With r2SCAN+U, we obtain for rock-salt CeO a λ_dip (reflectance) of 560 nm and a reflectivity at the dip of 45 %.

With r2SCAN, we obtain for Ca4CuAg3 (Pmm2) a λ_dip (reflectance) of 720 nm and a reflectivity at the dip of 66 %.

With r2SCAN, we obtain for Ba2Pt4CuSb3 (P-4m2) a λ_dip (reflectance) of 420 nm and a reflectivity at the dip of 35 %.

With r2SCAN, we obtain for Ca4Ag2Au (R-3m) a λ_dip (reflectance) of 480 nm and a reflectivity at the dip of 42 %.

Calculations on ScRuCu4 (F-43m) with r2SCAN yield a λ_dip (reflectance) of 420 nm and a reflectivity at the dip of 56 %.

With r2SCAN, we obtain for Sc2MgZn3 (P-3m1) a λ_dip (reflectance) of 410 nm and a reflectivity at the dip of 46 %.

Calculations on La2AuGe3 (Fmmm) with r2SCAN yield a λ_dip (reflectance) of 480 nm and a reflectivity at the dip of 43 %.

Calculations on SrNb4O6 (P4/mmm) with r2SCAN yield a λ_dip (reflectance) of 460 nm and a reflectivity at the dip of 29 %.

With r2SCAN, we obtain for Y4N3S (P63/mmc) a λ_dip (reflectance) of 590 nm and a reflectivity at the dip of 5 %.

With r2SCAN, we obtain for Hf4FeCo3 (I4/mmm) a λ_dip (reflectance) of 740 nm and a reflectivity at the dip of 41 %.

With r2SCAN, we obtain for Mg3Ni2CuIn3 (P-62m) a λ_dip (reflectance) of 690 nm and a reflectivity at the dip of 55 %.

With r2SCAN, we obtain for BaMg2Zn (R3m) a λ_dip (reflectance) of 610 nm and a reflectivity at the dip of 48 %.

Calculations on BaIrCu2 (R3m) with r2SCAN yield a λ_dip (reflectance) of 610 nm and a reflectivity at the dip of 47 %.

With r2SCAN, we obtain for CuZnF6 (R-3) a λ_dip (reflectance) of 480 nm and a reflectivity at the dip of 31 %.

Calculations on TiCoPdZn (P4mm) with r2SCAN yield a λ_dip (reflectance) of 510 nm and a reflectivity at the dip of 47 %.

With r2SCAN, we obtain for BaZn2Ga6 (P4/mmm) a λ_dip (reflectance) of 630 nm and a reflectivity at the dip of 73 %.